With r2SCAN, we obtain for Mo5Ge3C in P6_3/mcm a phonon cutoff frequency of 682 1/cm, an average phonon wavenumber of 228 1/cm, a T_D derived from the average phonon frequency of 437 K, a maximum phonon gap of 196 1/cm, a zero-point energy of 42.3 meV atom⁻¹ and a specific heat c_v at 298 K of 0.281 J/g·K.

With r2SCAN+U, we obtain for divanadium trioxide in P-1 a phonon cutoff frequency of 766 1/cm, a maximum ω_LO(Γ) of 753 1/cm, an average phonon wavenumber of 384 1/cm, a T_D derived from the average phonon frequency of 737 K, a maximum phonon gap of 0 1/cm and a zero-point energy of 71.4 meV atom⁻¹. Experimentally, V2O3 (R-3c) has a Debye temperature of 580 K.

With r2SCAN, we obtain for BaSrNF in R3m a phonon cutoff frequency of 482 1/cm, a maximum ω_LO(Γ) of 481 1/cm, an average phonon wavenumber of 178 1/cm, a T_D derived from the average phonon frequency of 341 K, a maximum phonon gap of 0 1/cm and a zero-point energy of 33.1 meV atom⁻¹.

With r2SCAN+rVV10, we obtain for K6IBr5 in C2/m a phonon cutoff frequency of 168 1/cm, a maximum ω_LO(Γ) of 168 1/cm, an average phonon wavenumber of 93 1/cm, a T_D derived from the average phonon frequency of 178 K, a maximum phonon gap of 0 1/cm and a zero-point energy of 17.3 meV atom⁻¹.

Calculations on ZrSn2Se4 in Pbam with r2SCAN+rVV10 yield a phonon cutoff frequency of 237 1/cm, a maximum ω_LO(Γ) of 237 1/cm, an average phonon wavenumber of 123 1/cm, a T_D derived from the average phonon frequency of 235 K, a maximum phonon gap of 0 1/cm and a zero-point energy of 22.8 meV atom⁻¹.

With r2SCAN+rVV10, we obtain for InSbSe in Cm a phonon cutoff frequency of 218 1/cm, a maximum ω_LO(Γ) of 215 1/cm, an average phonon wavenumber of 120 1/cm, a T_D derived from the average phonon frequency of 230 K, a maximum phonon gap of 13 1/cm and a zero-point energy of 22.3 meV atom⁻¹.

Calculations on InMoO4 in C2/c with r2SCAN+U yield a phonon cutoff frequency of 819 1/cm, a maximum ω_LO(Γ) of 789 1/cm, an average phonon wavenumber of 364 1/cm, a T_D derived from the average phonon frequency of 698 K, a maximum phonon gap of 10 1/cm and a zero-point energy of 67.6 meV atom⁻¹.

With r2SCAN, we obtain for half-Heusler ScNiBi in F-43m (remark: may be too low, without LO-TO splitting) a phonon cutoff frequency of 243 1/cm.

Calculations on MnScInF6 in P312 with r2SCAN+U yield a phonon cutoff frequency of 532 1/cm, a maximum ω_LO(Γ) of 532 1/cm, an average phonon wavenumber of 228 1/cm, a T_D derived from the average phonon frequency of 437 K, a maximum phonon gap of 23 1/cm and a zero-point energy of 42.3 meV atom⁻¹.

Calculations on Cu2CdSiTeSe3 in Cm with r2SCAN yield a phonon cutoff frequency of 405 1/cm, a maximum ω_LO(Γ) of 405 1/cm, an average phonon wavenumber of 156 1/cm, a T_D derived from the average phonon frequency of 299 K, a maximum phonon gap of 154 1/cm and a zero-point energy of 29.0 meV atom⁻¹.

Calculations on SrMnO2I in Cmcm with r2SCAN+U yield a phonon cutoff frequency of 679 1/cm, a maximum ω_LO(Γ) of 670 1/cm, an average phonon wavenumber of 264 1/cm, a T_D derived from the average phonon frequency of 506 K, a maximum phonon gap of 72 1/cm and a zero-point energy of 49.1 meV atom⁻¹.

Calculations on distorted antiperovskite Ca3AsN with r2SCAN yield a phonon cutoff frequency of 502 1/cm, an average phonon wavenumber of 214 1/cm, a T_D derived from the average phonon frequency of 410 K, a maximum phonon gap of 0 1/cm, a zero-point energy of 39.7 meV atom⁻¹ and a specific heat c_v at 298 K of 0.535 J/g·K.